Crystal, Space group, Functional, Inverse screening length [Å⁻¹]
Zn4GeTe5, P3m1, a fit to the RPA's screening (on r2SCAN's bands), 1.16
Cs4Te3SeS2, P1, a fit to the RPA's screening (on r2SCAN's bands), 1.13